First-principles data

r2SCAN predicts that KV2SbO8 (Pnma) has an rms vibrational amplitude of potassium along a single axis at T = 298 K of 0.159 Å, an rms vibrational amplitude of vanadium along a single axis at T = 298 K of 0.084 Å, an rms vibrational amplitude of antimony along a single axis at T = 298 K of 0.076 Å and an rms vibrational amplitude of oxygen along a single axis at T = 298 K of 0.121 Å.
r2SCAN predicts that Sc4S3 (Cmmm, no. 65) has an rms vibrational amplitude of scandium along a single axis at T = 298 K of 0.086 Å and an rms vibrational amplitude of sulfur along a single axis at T = 298 K of 0.076 Å.
r2SCAN+U+rVV10 gives Mg3CoCl8 (R-3m, no. 166) an rms vibrational amplitude of magnesium along a single axis at T = 298 K of 0.124 Å, an rms vibrational amplitude of cobalt along a single axis at T = 298 K of 0.121 Å and an rms vibrational amplitude of chlorine along a single axis at T = 298 K of 0.120 Å.
r2SCAN gives KAl(CO3)(OH)2 (Cmcm) an rms vibrational amplitude of potassium along a single axis at T = 298 K of 0.142 Å, an rms vibrational amplitude of aluminum along a single axis at T = 298 K of 0.106 Å, an rms vibrational amplitude of hydrogen along a single axis at T = 298 K of 0.162 Å, an rms vibrational amplitude of carbon along a single axis at T = 298 K of 0.108 Å and an rms vibrational amplitude of oxygen along a single axis at T = 298 K of 0.123 Å.
r2SCAN gives SrGe2O5 (Cmce, no. 64) an rms vibrational amplitude of strontium along a single axis at T = 298 K of 0.091 Å, an rms vibrational amplitude of germanium along a single axis at T = 298 K of 0.061 Å and an rms vibrational amplitude of oxygen along a single axis at T = 298 K of 0.082 Å.
r2SCAN predicts that K2Al(SO4)F3 (Pbcn, no. 60) has an rms vibrational amplitude of potassium along a single axis at T = 298 K of 0.142 Å, an rms vibrational amplitude of aluminum along a single axis at T = 298 K of 0.091 Å, an rms vibrational amplitude of sulfur along a single axis at T = 298 K of 0.099 Å, an rms vibrational amplitude of oxygen along a single axis at T = 298 K of 0.127 Å and an rms vibrational amplitude of fluorine along a single axis at T = 298 K of 0.117 Å.
r2SCAN+rVV10 gives In2SiS3 (P-1, no. 2) an rms vibrational amplitude of indium along a single axis at T = 298 K of 0.192 Å, an rms vibrational amplitude of silicon along a single axis at T = 298 K of 0.131 Å and an rms vibrational amplitude of sulfur along a single axis at T = 298 K of 0.149 Å.
r2SCAN+U gives GdTiO3 (Pnma, no. 62) an rms vibrational amplitude of gadolinium along a single axis at T = 298 K of 0.069 Å, an rms vibrational amplitude of titanium along a single axis at T = 298 K of 0.060 Å and an rms vibrational amplitude of oxygen along a single axis at T = 298 K of 0.078 Å.
r2SCAN+rVV10 gives Pr4Bi3 (I-43d) an rms vibrational amplitude of praseodymium along a single axis at T = 298 K of 0.102 Å and an rms vibrational amplitude of bismuth along a single axis at T = 298 K of 0.098 Å.
r2SCAN gives ZnPtO3 (R-3, no. 148) an rms vibrational amplitude of zinc along a single axis at T = 298 K of 0.084 Å, an rms vibrational amplitude of platinum along a single axis at T = 298 K of 0.060 Å and an rms vibrational amplitude of oxygen along a single axis at T = 298 K of 0.079 Å.
r2SCAN predicts that Sr5(AsO4)3Cl (P63/m) has an rms vibrational amplitude of strontium along a single axis at T = 298 K of 0.095 Å, an rms vibrational amplitude of arsenic along a single axis at T = 298 K of 0.079 Å, an rms vibrational amplitude of oxygen along a single axis at T = 298 K of 0.123 Å and an rms vibrational amplitude of chlorine along a single axis at T = 298 K of 0.131 Å.
r2SCAN+U gives monoclinic Na3FeF6 an rms vibrational amplitude of sodium along a single axis at T = 298 K of 0.131 Å, an rms vibrational amplitude of iron along a single axis at T = 298 K of 0.089 Å and an rms vibrational amplitude of fluorine along a single axis at T = 298 K of 0.133 Å.
r2SCAN gives CdSc2S4 thiospinel an rms vibrational amplitude of cadmium along a single axis at T = 298 K of 0.105 Å, an rms vibrational amplitude of scandium along a single axis at T = 298 K of 0.097 Å and an rms vibrational amplitude of sulfur along a single axis at T = 298 K of 0.094 Å.
r2SCAN predicts that Zn4B6O12Se (I-43m, no. 217) has an rms vibrational amplitude of zinc along a single axis at T = 298 K of 0.074 Å, an rms vibrational amplitude of boron along a single axis at T = 298 K of 0.061 Å, an rms vibrational amplitude of oxygen along a single axis at T = 298 K of 0.068 Å and an rms vibrational amplitude of selenium along a single axis at T = 298 K of 0.076 Å.
r2SCAN gives Bi2Nb3S6 (P63/mcm, no. 193) an rms vibrational amplitude of bismuth along a single axis at T = 298 K of 0.113 Å, an rms vibrational amplitude of niobium along a single axis at T = 298 K of 0.070 Å and an rms vibrational amplitude of sulfur along a single axis at T = 298 K of 0.078 Å.
r2SCAN gives alpha-OsP4 an rms vibrational amplitude of osmium along a single axis at T = 298 K of 0.048 Å and an rms vibrational amplitude of phosphorus along a single axis at T = 298 K of 0.058 Å.